{"formula": "InAlN2", "sg": "P3m1", "xc": "PET-OMat-S (machine-learned potential)", "unit cell volume [Å³]": 159.1, "number of formula units Z": 3, "volume per atom [Å³]": 13.26}
{"formula": "CdNa₂GeSe₃Te", "sg": "Cm, No. 8", "xc": "PBEsol", "unit cell volume (16 atoms) [Å³]": 440.2, "volume per atom [Å³]": 27.51}
{"formula": "Ag7Ga2", "sg": "P-31m", "xc": "r²SCAN", "unit cell volume [Å³]": 153.6, "number of formula units Z": 1}
{"formula": "TaHfC2", "sg": "C2/m", "xc": "LDA", "unit cell volume [Å³]": 271.4, "number of formula units Z": 6, "volume per atom [Å³]": 11.31}